Computed values

crystal; space group; system; theory; remark; substitutional energy [eV]
Ge₄S₃Se₅Sn₄; Pm, #6; N(S) defect (site 2 of 3), 1/6 substitution; HSE06; doubtful: it includes the strain energy of another functional's geometry; 2.59